Simulation summary

| crystal | symmetry | system | functional | remark | result |
|---|---|---|---|---|---|
| MgMoN₂ | P6₃/mmc | antisite Mg on the Mo sublattice | r2SCAN with HSE06 band edges | - | transition level above valence band (-1/-2) 0.33 eV; transition level below conduction band (-1/-2) 0.92 eV |
| monoclinic aluminum niobate | - | substitutional Si on the Al site | r2SCAN with HSE06 band edges | further charges may be stable | transition level above valence band (+1/0) 4.40 eV |
| zinc aluminate spinel | Fd3̄m | interstitial Zn | HSE | further charges may be stable | transition level above valence band (+2/+1) 5.34 eV; transition level below conduction band (+2/+1) 0.64 eV; transition level above valence band (+1/0) 5.42 eV; transition level below conduction band (+1/0) 0.57 eV |
| 2H-WSe2 | P63/mmc | Al on W's site | DD-RSH-CAM | further charges may be stable | transition level above valence band (0/-1) 0.57 eV; transition level below conduction band (0/-1) 0.95 eV |
| HfO2 | Pca21 | La on Hf's site next to Si on Hf's site | r²SCAN | the host may rearrange around La_Hf–Si_Hf(+1); the host may rearrange around La_Hf–Si_Hf(+2) | transition level above valence band (+2/+1) -0.21 eV |
| Mg₂Cd₂Te₃Se | C2 | substitutional F on the Te site, Wyckoff site 2a, x = 0, y = 0.26, z = 0 | HSE | - | transition level above valence band (+1/-1) 1.75 eV; transition level below conduction band (+1/-1) 0.57 eV |
| CaSc2O4 | Fd-3m | Li on Ca's site | r2SCAN with HSE06 band edges | - | transition level above valence band (0/-1) 1.05 eV; transition level below conduction band (0/-1) 4.52 eV |
| Ag₂Ti₄O₉ | C2/m | antisite Ti on the Ag sublattice, Wyckoff position 4i (0.02, 0, 0.38) | r2SCAN with HSE06 band edges | further charges may be stable | transition level above valence band (+3/+2) 1.67 eV; transition level below conduction band (+3/+2) 1.51 eV; transition level above valence band (+2/0) 2.69 eV; transition level below conduction band (+2/0) 0.49 eV |